Calculated properties

At the r2SCAN+SOC level, BaCuAlSi2 (space group I-4m2) shows a density of states within about 0.4 eV of the Fermi level of 0.219 states/eV per atom.
At the r2SCAN level, the largely disordered HfMg/a-HfO2 interface, with 7 interfacial O atoms per nm² (remark: a learned potential made the glass; this method failed its lab check) shows an effective work function of 3.373 eV.
According to r2SCAN, Fe4Sb12Sr (space group #204) has a largest atomic moment of 1.46 μB, a magnetisation of 0.00 T, a size of the spin polarisation at Fermi level of 0.00 % and a lead of parallel spins over the best other order of -46 meV per magnetic atom.
According to r2SCAN, GaScZn2 (space group #123) has a density of 6.20 g/cm³, an energy above competing phases of 73 meV/atom, a cohesive energy of 2.85 eV/atom and a states at Fermi level of 0.52 per eV per atom.